monoclinic zirconia (P2$_1$/c), pair made of La substituting for Zr and Ca substituting for Zr (LaZr–CaZr) | DFT-r2SCAN | metastable transition level above valence band (-2/-3) 0.79 eV
bixbyite indium oxide (Ia$\bar{3}$), pair made of an O vacancy and an In vacancy (VO–VIn) | DFT-HSE06 | metastable transition level above valence band (+1/0) 1.47 eV | metastable transition level below conduction band (+1/0) 1.14 eV | metastable transition level above valence band (0/-1) 1.39 eV | metastable transition level below conduction band (0/-1) 1.21 eV